First-principles data

GGA-PBEsol run on tetragonal Al2 Ir1 Mg2 (P4/nmm) finished: total magnetic moment per formula unit = 0.00 μ_B
r2SCAN meta-GGA run on trigonal As2 Cd1 Te5 Tl2 (P3m1) finished: total magnetic moment per formula unit = 0.00 μB
vdW-DF-cx run on hexagonal NbSe2 (niobium diselenide) (P6_3/mmc) finished: net moment = 0.00 μB/formula unit
r2SCAN meta-GGA run on orthorhombic Ni1 Si1 Tc1 (Pnma) finished: total magnetic moment = 0.00 μB/formula unit
r2SCAN meta-GGA run on Sc3Ni2Zn3 (Cmcm) finished: total spin moment = 0.00 μB per formula unit
GGA-PBEsol run on cubic Cu1 V3 (Pm-3n) (remark: another spin order may be lower) finished: magnetic moment = 0.74 μB per formula unit
r2SCAN meta-GGA run on orthorhombic sodium hydroxide finished: total spin moment = 0.00 μB/formula unit
HSE06 hybrid DFT run on orthorhombic Ca1 Fe2 Si2 (Fmmm) (remark: doubtful: the cell isn't fully relaxed; another spin order may be lower) finished: total magnetic moment per formula unit = 4.66 μB
r2SCAN+U run on monoclinic Ca2 O6 Ti1 W1 (P2_1/c) finished: total spin moment = 0.00 μB/formula unit
r2SCAN+rVV10 run on orthorhombic Bi1 S3 Sb1 (Pnma) finished: total magnetic moment = 0.00 μB/formula unit
r2SCAN+rVV10 run on rhombohedral As3 Ca3 La1 (R3c) finished: total magnetic moment = 0.00 μB per formula unit
r2SCAN+rVV10 run on orthorhombic La2 Nb1 O4 (Ama2) finished: magnetic moment per formula unit = 0.00 μB
r2SCAN meta-GGA run on TiVMoSe4 (Cm) finished: M_tot = 0.00 μB per formula unit
r2SCAN+U run on rhombohedral Br6 Pu1 Th1 (R-3) finished: total magnetic moment = 6.0 μB per formula unit
WC run on Ti2CoAl (F-43m) (remark: another spin order may be lower) finished: magnetic moment per formula unit = 1.98 μB
r2SCAN meta-GGA run on tetragonal Cu2 Si2 Th1 (I4/mmm) finished: total magnetic moment = 0.00 μB per formula unit
r2SCAN meta-GGA run on trigonal Y2O2(CN2) (yttrium oxycyanamide) (P-3m1) finished: net moment = 0.00 μB/formula unit
r2SCAN+U+rVV10 run on monoclinic Br5 Cu1 K1 Mn1 (C2/c) finished: total magnetic moment = 4.0 μB/formula unit
r2SCAN meta-GGA run on hexagonal C1 La5 Pb3 (P6_3/mcm) (remark: the magnetic order is undecided) finished: net moment per formula unit = 1.13 μB
r2SCAN meta-GGA run on rhombohedral Ac2 As1 Pt1 (R-3m) finished: net moment = 0.00 μB/formula unit
r2SCAN+rVV10 run on rhombohedral Fe3 O6 U1 (R-3) (remark: the magnetic order is undecided) finished: total magnetic moment per formula unit = 12.0 μ_B
r2SCAN meta-GGA run on tetragonal Ag1 Mg1 Sc1 (P4/nmm) finished: total magnetic moment = 0.94 μB per formula unit
r2SCAN meta-GGA run on orthorhombic Fe1 Ga5 Ir6 (Immm) finished: total magnetic moment = 4.48 μB/formula unit
r2SCAN+rVV10 run on trigonal Hg1 Mg2 Sb2 (P3m1) finished: total magnetic moment = 0.00 μB/formula unit
r2SCAN meta-GGA run on trigonal F6 Fe1 Mg1 Sr1 (P-31c) (remark: another spin order may be lower) finished: total magnetic moment = 4.00 μB per formula unit
r2SCAN+rVV10 run on tetragonal As3 Ba2 S2 Th3 (I4/mmm) finished: total spin moment per formula unit = 0.00 μB
r2SCAN meta-GGA run on hexagonal Au5 Cd1 (P-62m) finished: total magnetic moment = 0.00 μB/formula unit
r2SCAN meta-GGA run on cubic Ir1 Li2 Zn1 (F-43m) finished: magnetic moment per formula unit = 0.00 μB
r2SCAN meta-GGA run on orthorhombic B3 Ta1 W1 (Cmcm) finished: total magnetic moment per formula unit = 0.00 μ_B
r2SCAN meta-GGA run on orthorhombic C2 Ca1 Re1 Sr1 (Pnma) finished: magnetic moment = 0.00 μB/formula unit
PBE+U run on triclinic Co5 Ge1 La3 O14 (P1) (remark: another spin order may be lower) finished: total magnetic moment = 4.00 μB per formula unit
DFT-LDA run on orthorhombic Fe2 Ni1 Te2 (Ibam) (remark: other calculations of this phase find no net moment) finished: total spin moment = 5.52 μB/formula unit